DFT results

When MgZn3O4 in Cmcm is calculated with DFT (PBEsol), the unit-cell volume (32 atoms) is 394.9 Å³.
We ran r2SCAN meta-GGA on the lithium gallium fluoride LiGa2F6 in #136 and found that its unit-cell volume is 204.7 Å³ and its number of formula units Z is 2.
We ran r2SCAN meta-GGA on the tantalum tungsten silicide Ta2WSi in #133 and found that its cell volume V (32 atoms) is 515.5 Å³.
We ran r2SCAN+rVV10 on the yttrium selenide YSe3 in #5 and found that its unit-cell volume is 436.6 Å³ and its number of formula units Z is 4.